First-principles data

AlIn$_2$Ga$_3$PAs$_5$ (space group R3, rhombohedral)
functional: PET-OMat-S (machine-learned potential)
cell volume V (hexagonal axes): 903.3 Å³
number of atoms in the cell: 36

Ga$_6$IrTeSe (space group P$\bar{6}$2m, hexagonal)
functional: MACE-MPA-0 (machine-learned potential)
volume of the unit cell: 360.5 Å³
number of formula units Z: 2

beta-K$_2$CO$_3$
functional: DFT-PBE
volume of the conventional unit cell (24 atoms): 392.5 Å³

FePtCo6 (space group Cmcm)
functional: DFT-PBEsol
unit cell volume (Z = 4): 357.3 Å³

Tl$_2$CdSiTe$_4$ (space group I$\bar{4}$2m, tetragonal)
functional: DFT-r2SCAN
volume of the unit cell (16 atoms): 523.3 Å³

TaNI (space group P3m1, trigonal)
functional: vdW-DF-cx
cell volume: 229.4 Å³
number of formula units Z: 4
volume per atom: 19.12 Å³

zirconium aluminum tin carbide (Zr$_6$AlSnC$_2$) (space group Fm$\bar{3}$m, cubic)
functional: SOGGA
volume of the unit cell (Z = 4): 725.0 Å³

Zn$_4$B$_6$O$_{12}$Te (space group I$\bar{4}$3m, cubic)
functional: DFT-r2SCAN
unit cell volume: 466.0 Å³
number of formula units Z: 2
volume per atom: 10.13 Å³

ordered PtGe$_{0.5}$Si$_{0.5}$ (space group P2$_1$/m, monoclinic)
functional: PET-OMat-S (machine-learned potential)
volume of the conventional unit cell (8 atoms): 128.8 Å³

HfNbVN3 (space group P312)
functional: DFT-r2SCAN
unit cell volume (12 atoms): 129.8 Å³
volume per atom: 10.81 Å³

wurtzite AgBr
functional: PET-OMAD-S+D3(BJ) (machine-learned potential)
unit cell volume (4 atoms): 111.1 Å³
volume per atom: 27.78 Å³

scandium hafnium titanium arsenide (ScHfTi$_2$As$_2$) (space group I4mm, tetragonal)
functional: DFT-r2SCAN
unit cell volume (Z = 2): 210.2 Å³

lanthanum niobium germanide (LaNbGe) (space group P4/nmm, tetragonal)
functional: PET-OMat-S (machine-learned potential)
unit cell volume (6 atoms): 143.9 Å³
volume per atom: 23.99 Å³

hafnium tin sulfide (HfSnS$_4$) (space group R$\bar{3}$m, rhombohedral)
functional: PET-OMat-S (machine-learned potential)
unit cell volume (hexagonal axes, Z = 3): 402.0 Å³
volume per atom: 22.34 Å³

magnesium scandium aluminum oxide (Mg$_2$ScAl$_3$O$_8$) (space group Cm, monoclinic)
functional: MACE-MPA-0 (machine-learned potential)
unit cell volume (Z = 2): 263.4 Å³
volume per atom: 9.407 Å³

intermetallic Li$_2$Ti$_3$Al$_5$ (space group P4/mmm, tetragonal)
functional: DFT-r2SCAN
volume of the conventional unit cell: 155.2 Å³
number of formula units Z: 1
volume per atom: 15.52 Å³

In$_4$SeS$_3$ (space group P3m1, trigonal)
functional: r2SCAN+rVV10
volume of the conventional unit cell: 217.5 Å³
number of formula units Z: 1

hafnium zirconium nitride (HfZr$_2$N$_3$) (space group C2/m, monoclinic)
functional: MACE-MPA-0 (machine-learned potential)
unit-cell volume (Z = 2): 144.6 Å³

La2FeGeO6 (space group P-1)
functional: r2SCAN+U
conventional cell volume: 121.0 Å³
number of formula units Z: 1

Ba2HfSe4 (space group P21/m)
functional: DFT-HSE06
cell volume (Z = 2): 473.8 Å³

GeScGa$_3$Te$_7$ (space group P3m1, trigonal)
functional: rVV10
conventional cell volume: 348.7 Å³
number of atoms in the cell: 12

rhenium cobalt silicide (ReCoSi$_2$) (space group P2$_1$, monoclinic)
functional: MACE-MPA-0 (machine-learned potential)
volume of the unit cell: 99.30 Å³
number of formula units Z: 2

magnesium zinc oxide (Mg$_3$Zn$_2$O$_5$) (space group C2/m, monoclinic)
functional: MACE-MPA-0 (machine-learned potential)
cell volume: 196.8 Å³
number of formula units Z: 2

Mn2OTe (space group R-3m)
functional: DFT-PBEsol
unit-cell volume (hexagonal axes): 180.6 Å³
number of atoms in the cell: 12

intermetallic Y$_2$Fe$_{15}$Ga$_2$ (space group R$\bar{3}$m, rhombohedral)
functional: DFT-r2SCAN
cell volume (hexagonal axes): 799.1 Å³
number of atoms in the cell: 57

SrAu2Zn3 (space group C2/m)
functional: DFT-r2SCAN
cell volume V (Z = 4): 493.9 Å³

intermetallic TiIrCoIn (space group F$\bar{4}$3m, cubic)
functional: OFR2
unit cell volume: 236.9 Å³
number of formula units Z: 4
volume per atom: 14.81 Å³

Lu8Zr5O22 (space group Amm2)
functional: r2SCAN0
unit cell volume: 1108 Å³
number of atoms in the cell: 70

(CNCl)(CCl4) (space group P21/m)
functional: r2SCAN+rVV10
unit cell volume (16 atoms): 363.2 Å³
volume per atom: 22.70 Å³

ordered Ba$_{0.5}$Ca$_{0.5}$HOAt (space group Cm, monoclinic)
functional: AM05
cell volume V (16 atoms): 405.6 Å³

rubidium lithium selenide (RbLiSe) (space group P4/nmm, tetragonal)
functional: PET-OMat-S (machine-learned potential)
unit-cell volume: 163.4 Å³
number of atoms in the cell: 6

chalcopyrite MgSiN$_2$
functional: r2SCAN+rVV10
unit cell volume (16 atoms): 168.3 Å³